Simulation summary

demicheleite-(Br) (BiSBr) by r2SCAN+D4 -> volume of the unit cell (12 atoms) 333.1 Å³